Q: What does r2SCAN meta-GGA give for Rb₂CuPdF₆ (space group I4/mmm, No. 139)?
A: The ΔE_hull is 9 meV/atom, the cohesive energy of the solid is 3.73 eV per atom and the crystal density is 5.09 g/cc.

Q: What does r2SCAN+rVV10 give for Cu2(dobdc) (C₈H₂Cu₂O₆)?
A: The ΔE_hull is 236 meV/atom, the cohesive energy of the solid is 5.61 eV per atom and the crystal density is 1.34 g/cc.

Task: estimate the r2SCAN meta-GGA result for CsReO₂Cl₄ (space group P2₁/c, No. 14).
Answer: ΔE_hull 0.0 meV/atom, cohesive energy of the solid 3.85 eV per atom, crystal density 3.87 g/cc and ΔHf (incl. SOC) -1.452 eV per atom

Task: estimate the r2SCAN meta-GGA result for RbMgGaF₆ (space group Imma, No. 74).
Answer: ΔE_hull 0.0 meV/atom, cohesive energy of the solid 4.48 eV per atom and crystal density 3.71 g/cc

Experimentally, CaZrO3 (perovskite type, Pnma) has a density of 4.621 g/cm³ (X-ray cell volume).
Q: What does r2SCAN meta-GGA give for calcium zirconate (space group Pbam, No. 55)?
A: The ΔE_hull is 27 meV/atom, the cohesive energy of the solid is 6.83 eV per atom and the crystal density is 4.55 g/cc.

Task: estimate the r2SCAN meta-GGA result for Na2ThPuN4 (space group P2/m).
Answer: ΔE_hull 65 meV/atom, cohesive energy of the solid 4.80 eV per atom, crystal density 7.71 g/cc and ΔHf (incl. SOC) -1.039 eV per atom

Q: What does r2SCAN+U give for La2CoO5 (space group P1)?
A: The ΔE_hull is 92 meV/atom and the crystal density is 5.66 g/cc.

Q: What does r2SCAN meta-GGA give for KPb₂P₅O₁₅ (space group Pc, No. 7)?
A: The ΔE_hull is 10 meV/atom, the cohesive energy of the solid is 5.11 eV per atom, the crystal density is 4.37 g/cc and the ΔHf (incl. SOC) is -2.206 eV per atom.

Task: estimate the r2SCAN meta-GGA result for Li₄AlRuO₆ (space group C2, No. 5).
Answer: ΔE_hull 0.0 meV/atom, cohesive energy of the solid 4.97 eV per atom and crystal density 4.09 g/cc

Q: What does r2SCAN+rVV10 give for Cs2PbBr2F2 (space group I4/mmm)?
A: The ΔE_hull is 40 meV/atom, the cohesive energy of the solid is 3.59 eV per atom, the crystal density is 5.22 g/cc and the ΔHf (incl. SOC) is -2.200 eV per atom.

Q: What does r2SCAN+U give for Ba₃MnTi₂O₉ (space group P-3m1, No. 164)?
A: The ΔE_hull is 43 meV/atom and the crystal density is 6.27 g/cc.

Q: What does r2SCAN meta-GGA give for BaTi(AsO₄)₂ (space group P-3, No. 147)?
A: The ΔE_hull is 14 meV/atom, the cohesive energy of the solid is 5.21 eV per atom and the crystal density is 4.45 g/cc.

Q: What does r2SCAN+rVV10 give for C16H18Cu3N2O18P4 (space group P-1)?
A: The ΔE_hull is 210 meV/atom, the cohesive energy of the solid is 4.95 eV per atom and the crystal density is 2.36 g/cc.

Task: estimate the r2SCAN+rVV10 result for C₁₁H₁₀N₂O₃ (space group P2₁/m, No. 11).
Answer: ΔE_hull 284 meV/atom, cohesive energy of the solid 5.03 eV per atom and crystal density 1.50 g/cc

Task: estimate the r2SCAN meta-GGA result for AgMgPO₄ (space group I-4, No. 82).
Answer: ΔE_hull 38 meV/atom, cohesive energy of the solid 4.97 eV per atom and crystal density 3.75 g/cc

Q: What does r2SCAN meta-GGA give for Mg₂ZnWO₆ (space group R3, No. 146)?
A: The ΔE_hull is 38 meV/atom, the cohesive energy of the solid is 5.47 eV per atom, the crystal density is 6.11 g/cc and the ΔHf (incl. SOC) is -2.471 eV per atom.

Task: estimate the r2SCAN meta-GGA result for Ba2AuScO6 (space group R-3m).
Answer: ΔE_hull 21 meV/atom, cohesive energy of the solid 5.15 eV per atom, crystal density 7.04 g/cc and ΔHf (incl. SOC) -2.315 eV per atom

Q: What does r2SCAN meta-GGA give for BaHgZnF₆ (space group P312, No. 149)?
A: The ΔE_hull is 58 meV/atom, the cohesive energy of the solid is 3.78 eV per atom, the crystal density is 5.52 g/cc and the ΔHf (incl. SOC) is -2.747 eV per atom.

Q: What does r2SCAN meta-GGA give for RhAsO₄ (space group I4₁md, No. 109)?
A: The ΔE_hull is 0.0 meV/atom, the cohesive energy of the solid is 4.39 eV per atom and the crystal density is 6.70 g/cc.

Q: What does r2SCAN+U give for Fe2ScOsO8 (space group Cmmm)?
A: The ΔE_hull is 63 meV/atom, the crystal density is 6.00 g/cc and the ΔHf (incl. SOC) is -1.907 eV per atom.

Task: estimate the r2SCAN+rVV10 result for K₃Tm₂BiSe₆ (space group C2/m, No. 12) (remark: 4f levels left out).
Answer: ΔE_hull 1 meV/atom, crystal density 5.54 g/cc and ΔHf (incl. SOC) -1.648 eV per atom

Q: What does r2SCAN meta-GGA give for Ca₂La₃Si₃O₁₃ (space group P6₃/m, No. 176)?
A: The ΔE_hull is 57 meV/atom, the cohesive energy of the solid is 6.56 eV per atom and the crystal density is 4.55 g/cc.

Q: What does r2SCAN+U give for CuMg₁₄NiO₁₆ (space group Pmmm, No. 47)?
A: The ΔE_hull is 13 meV/atom and the crystal density is 4.01 g/cc.

Q: What does r2SCAN+rVV10 give for Cs2AgHgCl5 (space group Cmc21)?
A: The ΔE_hull is 39 meV/atom, the cohesive energy of the solid is 2.81 eV per atom, the crystal density is 4.41 g/cc and the ΔHf (incl. SOC) is -1.465 eV per atom.

Task: estimate the r2SCAN meta-GGA result for CrCm2O6 (space group C2/c).
Answer: ΔE_hull 0.0 meV/atom, cohesive energy of the solid 6.01 eV per atom, crystal density 9.01 g/cc, net magnetic moment 0.00 μB per formula unit and ΔHf (incl. SOC) -2.869 eV per atom

Task: estimate the r2SCAN+U result for Cs₂UI₂Br₄ (space group I4/mmm, No. 139).
Answer: ΔE_hull 1 meV/atom and crystal density 4.64 g/cc

Q: What does r2SCAN+rVV10 give for C₄H₈GeO₈ (space group P2₁/c, No. 14)?
A: The ΔE_hull is 114 meV/atom, the cohesive energy of the solid is 4.60 eV per atom and the crystal density is 2.38 g/cc.

Task: estimate the r2SCAN+rVV10 result for In₃IBr₂ (space group I4/mmm, No. 139).
Answer: ΔE_hull 82 meV/atom, cohesive energy of the solid 2.65 eV per atom, crystal density 4.71 g/cc and ΔHf (incl. SOC) -0.575 eV per atom

Q: What does r2SCAN+rVV10 give for Fr₂LiHoBr₆ (space group Fm-3m, No. 225) (remark: 4f levels left out)?
A: The ΔE_hull is 0.0 meV/atom, the crystal density is 5.48 g/cc and the ΔHf (incl. SOC) is -2.070 eV per atom.

Q: What does r2SCAN+rVV10 give for C₁₅H₁₅Br₂NO₄ (space group P-1, No. 2)?
A: The ΔE_hull is 241 meV/atom, the cohesive energy of the solid is 4.84 eV per atom and the crystal density is 1.82 g/cc.

Measurements on Ag2SeO3 (P21/c) find a density of 5.93 g/cm³ (298 K).
Task: estimate the r2SCAN meta-GGA result for silver selenite (space group P2₁/c, No. 14).
Answer: ΔE_hull 0.0 meV/atom, cohesive energy of the solid 3.36 eV per atom and crystal density 6.53 g/cc

Task: estimate the r2SCAN+rVV10 result for C₅H₉N₂O₈Yb (space group C222₁, No. 20).
Answer: ΔE_hull 122 meV/atom, cohesive energy of the solid 4.81 eV per atom, crystal density 2.66 g/cc and ΔHf (incl. SOC) -1.048 eV per atom